DFT results

* Al3Ni2Ca2 (space group C2/m): r2SCAN D(EF) 0.39 per eV per atom
* AgPd2Ca3 (space group P4/mmm): r2SCAN D(EF) 0.30 per eV per atom
* AuCo2Ta2 (space group P4/mbm): r2SCAN D(EF) 0.59 per eV per atom
* Ca2Pt4Ga3Ge (space group P-4m2): r2SCAN D(EF) 0.45 per eV per atom
* PtTi4N2 (space group Cmcm): r2SCAN D(EF) 0.55 per eV per atom
* PtNiSrSi2 (space group I-4m2): r2SCAN D(EF) 0.55 per eV per atom
* PtSrSb (space group P63/mmc): r²SCAN+rVV10 D(EF) 0.53 per eV per atom
* Mn5Y12C15 (space group P-62m): r2SCAN D(EF) 0.32 per eV per atom
* ScPd6O8 (space group Fm-3m): r2SCAN D(EF) 0.54 per eV per atom
* Cu2AgK2Cl6 (space group C2/m): r²SCAN+U+rVV10 D(EF) 0.24 per eV per atom
* Zr3Te (space group P42/n): r2SCAN D(EF) 0.75 per eV per atom
* Hf3ScTe8 (space group R-3m): r²SCAN+rVV10 D(EF) 0.22 per eV per atom
* Ga3MgBa (space group I-4m2): r2SCAN D(EF) 0.37 per eV per atom
* Y8CuSe7 (space group Fm-3m): r2SCAN D(EF) 0.55 per eV per atom
* In5ZnZr2 (space group Pbam): r2SCAN D(EF) 0.34 per eV per atom
* Pt5RhZr2 (space group Pbam): r2SCAN D(EF) 0.42 per eV per atom